Calculated properties

In the lab, PbSe (Fm-3m) shows a cohesive energy of 523 kJ/mol, or 2.71 eV per atom (heats of formation), a density of 8.3 g/cm³ (rock salt, 300 K) and a formation enthalpy of -100 kJ/mol, or -0.5182 eV/atom (clausthalite, 298.15 K). With r2SCAN+rVV10, we obtain for rock-salt PbSe (Fm-3m) an energy above the hull (EAH) of 0.0 meV atom⁻¹, an energy of cohesion of 3.57 eV per atom, a calculated density of 8.21 g/cc and a formation energy per atom including spin-orbit coupling of -0.563 eV per atom.
With r2SCAN+rVV10, we obtain for Y4C2Te (R-3m, #166) a n(Y 4d) per atom summed over filled states of 1.9, a n(C 2p) per atom summed over filled states of 3.4, a carbon 2p band centre (filled states only, Fermi level at zero) of -1.95 eV, a n(Te 5s) per atom summed over filled states of 1.6, a tellurium 5s band centre (filled states only, Fermi level at zero) of -11.75 eV and a n(Te 5p) per atom summed over filled states of 4.5.
With HSE06+D3, we obtain for InZnCsAs2 (P42/mmc, #131) a net magnetic moment μ of 0.0 Bohr magnetons per atom.
In experiments on WTe2 (orthorhombic, Pmn21), the density is 9.43 g/cm³ (298 K). Calculations on 2H-WTe2 with r2SCAN+D4 yield a calculated density of 9.38 g/cc and a decomposition energy ΔEd (compound minus competing phases) of 31 meV atom⁻¹.
Calculations on PaAgSbN (P4/nmm) with DFT (r2SCAN) yield a CIELAB lightness L* of 77, an a* of 1, a CIELAB b* of 1 and a metric chroma C*ab of 1.
With DFT (PBEsol), we obtain for Au5Nb (Cmmm, #65) (+1% biaxial strain in the (001) plane) a volume of 17 A^3/atom.
Calculations on SnCs2O12H6 (P-3, #147) with r2SCAN+rVV10 yield an O–H nearest-neighbor distance of 1.00 angstrom, a shortest O–O distance of 1.46 angstrom, a Sn–O nearest-neighbor distance of 2.09 angstrom and a Cs–O nearest-neighbor distance of 3.05 angstrom.
With DFT (r2SCAN), we obtain for Ti4ON (Cmmm, #65) a calculated density of 5.01 g/cc, a decomposition energy ΔEd (compound minus competing phases) of 21 meV atom⁻¹, an energy of cohesion of 6.10 eV per atom and a N(EF) of 0.46 per eV per atom.
Calculations on Ba vacancy in Ba2PtZrO6 (Fm-3m) (in the growth that favours it most) with r2SCAN with HSE06 band edges (remark: further charges may be stable) yield a defect formation energy E^f for a mid-gap Fermi level of 1.26 eV.
Calculations on OsNaKBr6 (P-31c, #163) with r2SCAN+rVV10 yield a net magnetic moment μ of 0.0 Bohr magnetons per atom.
With the study of adsorption in BEEF-vdW (on RPBE's structures), we obtain for an AgNiTi4(001) slab (P4/mmm, #123) a BEEF-vdW ensemble uncertainty in the O adsorption energy of 0.31 eV.
With DFT (r2SCAN), we obtain for K3Y(AsO4)2 (P-3m1) a n(As 4p) per atom summed over filled states of 1.2, a mean energy of the filled arsenic 4p states measured from the valence band edge of -4.31 eV, a n(O 2p) per atom summed over filled states of 5.0 and a mean energy of the filled oxygen 2p states measured from the valence band edge of -1.95 eV.
Calculations on Cu on the Mg site in B1 MgO with hybrid DFT (HSE06) yield an emission linewidth at 300 K for hole capture by the -1 charge state of 0.79 eV.
With r2SCAN+rVV10, we obtain for BaO(100) with a t-ZrO2(100) overlayer, coincidence cell 2 a work of separation per unit area of 1.25 J m-2, a shortest nearest-neighbour distance across the interface of 2.06 angstrom and an interfacial dipole shift of 2.44 eV.
Calculations on MgPt2Zn5 (Immm) with DFT (r2SCAN) yield an EFG Vzz (Mg) of 3.98 ×10²¹ V/m², an EFG asymmetry parameter η at the Mg site of 0.49, a magnitude of the Mg quadrupole coupling constant of 19.1 MHz and a highest nuclear quadrupole resonance frequency of magnesium of 5.50 MHz.
With r2SCAN+rVV10, we obtain for SnTe2Se (Cmcm, #63) a ρλ figure of merit along the worst transport axis of 124 ×10⁻¹⁶ Ω m².